Calculated properties

According to r²SCAN, largely disordered Ni3Ti on top of a-HfO2, interfacial oxygen 7 nm⁻² (remark: a learned potential made the glass) has a work function of the parted electrode of 4.674 eV.
According to r²SCAN, largely disordered Pb on top of a-ZrO2, interfacial oxygen 2 nm⁻² (remark: a learned potential made the glass) has a work function of the parted electrode of 4.559 eV and a unrelaxed work of separation of 1.965 J/m².
At the r²SCAN level, crystalline Ti3ScN4 on top of a-Al2O3 (remark: a learned potential made the glass) shows a work function of the parted electrode of 2.415 eV and a unrelaxed work of separation of 1.220 J/m².